DFT results

When Fe2Si (P-3m1) is calculated with GGA-PBEsol (remark: other calculations of this phase find no net moment), the total spin moment is 2.00 μB per formula unit.

We ran r²SCAN+rVV10 on Co3Ru2 (P4/mmm) (remark: another spin order may be lower) and found that its magnetic moment is 5.38 μB per formula unit.

We ran optB86b-vdW on CuSn2As3 (Cc) and found that its total spin moment is 0.00 μB per formula unit.

When MgNiPd2O6 (Cmmm) is calculated with r²SCAN+U, the magnetic moment is 0.00 μB per formula unit.

We ran r²SCAN on Al4CO4 (I-4) and found that its total spin moment is 0.00 μB/formula unit.

We ran r²SCAN+rVV10 on Hf2(O2)F6 (Cmmm) and found that its total magnetic moment per formula unit is 0.00 μB.

We ran r²SCAN on Ag3SbS3 (P212121) and found that its magnetic moment is 0.00 μB/formula unit.

When A-site-ordered perovskite CaCu3Ru4O12 is calculated with GGA-PBE, the total spin moment is 3.86 μB/formula unit.

When cubic RbBH4 (F-43m) is calculated with r²SCAN, the magnetic moment is 0.00 μB per formula unit.

We ran r²SCAN+rVV10 on CdInPSe (R3m) and found that its magnetic moment is 0.00 μB/formula unit.

We ran r²SCAN+rVV10 on InSb4Se7 (P-3m1) and found that its magnetic moment per formula unit is 0.00 μB.

We ran r²SCAN+U on Sr5Mn5O13 (P4/m) and found that its total magnetic moment per formula unit is 0.00 μB.

We ran r²SCAN on Li2CoAlS4 (P2/c) and found that its magnetic moment is 0.00 μB/formula unit.

We ran r²SCAN on PtIrO4 (Cmmm) (remark: the magnetic order is undecided) and found that its total moment μ_tot is 0.00 μB per formula unit.

We ran optB86b-vdW on LuOF (R-3m) and found that its total spin moment per formula unit is 0.00 μB.

When CeMgOs2B8 (Amm2) is calculated with r²SCAN, the total moment μ_tot is 0.00 μB per formula unit.

We ran r²SCAN+U on MnInWO6 (P42nm) and found that its total spin moment is 4.00 μB per formula unit.

We ran r²SCAN on LiFeAlH6 (R3) and found that its magnetic moment is 0.00 μB/formula unit.

We ran r²SCAN on RbSn2(PO4)3 (R-3c) and found that its total magnetic moment is 0.00 μB per formula unit.

We ran r²SCAN on beta-VTeO4 (remark: the magnetic order is undecided) and found that its magnetic moment per formula unit is 1.00 μB.

When Zn3Fe2Al4Te12 (I-42m) is calculated with r²SCAN, the total magnetic moment is 0.00 μB per formula unit.

When Bi3MgO6 (R-3) is calculated with r²SCAN+rVV10, the total magnetic moment per formula unit is 1.0 μB.

When OsTlBr6 (R-3m) is calculated with MS2, the total spin moment is 0.00 μB/formula unit.

When C7H8CuN4S2 (P-1) is calculated with r²SCAN+rVV10, the total spin moment is 0.00 μB per formula unit.

We ran r²SCAN on MgTaCoIr (F-43m) and found that its total magnetic moment is 0.00 μB/formula unit.

When MgBe2H6 (Ibam) is calculated with r²SCAN, the total spin moment is 0.00 μB per formula unit.

We ran vdW-DF2 on CaCu5-type LaNi5 and found that its total spin moment is 1.4 μB/formula unit.

We ran r²SCAN on VMoC (P21/c) and found that its net moment per formula unit is 0.00 μB.

When β-CsBiS2 (P21/c) is calculated with r²SCAN, the total spin moment is 0.00 μB per formula unit.

We ran r²SCAN+rVV10 on cubic CsGeCl3 and found that its total spin moment is 0.00 μB per formula unit.

We ran GGA-PBE on BaN2 (Pa-3) and found that its net magnetic moment is 0.00 μB per formula unit.

We ran r²SCAN+rVV10 on CdPb2As2 (R-3m) and found that its total spin moment per formula unit is 0.00 μB.